Simulation summary

- inverse spinel magnesium indium oxide (space group Imma): r2SCAN+rVV10 lowest optical phonon frequency 110 1/cm, highest zone-centre phonon wavenumber with the longitudinal-optical (LO) correction 673 1/cm, total bandwidth of hyperbolic dispersion 148 1/cm, lowest polar phonon frequency 110 1/cm